Computed values

| formula | space group | system | functional | result |
|---|---|---|---|---|
| ordered Rb0.5K0.5MnBr3 | C2/c, #15 | - | r2SCAN+U+rVV10 | antiferromagnetic transition temperature 7.9 K; MFA critical temperature T_c 42 K; Curie-Weiss temperature θ_CW -44 K; bandwidth of spin-wave excitations 4.3 meV; highest magnon speed 2.6 km/s; slowest spin-wave velocity v_sw 0.29 km/s |
| α-Al4C4Si | - | absolute temperature 300 K | DFT-r2SCAN | size of cubic forces relative to harmonic forces in per cent for classical thermal motion 13; four-phonon scattering as a percentage of all scattering of heat-carrying phonons 3; percentage contribution of tunneling to thermal conductivity 1 |